DFT results

r²SCAN shifted to the HSE06 gap gives Ag2BeSnS4 (I-42m) a long-wavelength limit of the optical refractive index n_∞ of 2.50, a high-frequency relative permittivity of 6.26, an index of refraction n for 589 nm light of 2.66, a long-wavelength birefringence of 0.059, a birefringence Δn at 589 nm of 0.207 and a direct-transition absorption onset at α = 1 × 10⁴ cm⁻¹ of 1.48 eV. r²SCAN+rVV10 shifted to the HSE06 gap predicts that C8H30N4O24Sc2 (P-1) has a long-wavelength limit of the optical refractive index n_∞ of 1.57, a high-frequency relative permittivity of 2.46, an index of refraction n for 589 nm light of 1.58, a long-wavelength birefringence of 0.166, a birefringence Δn at 589 nm of 0.177 and an Abbe number (ν_d) of 51.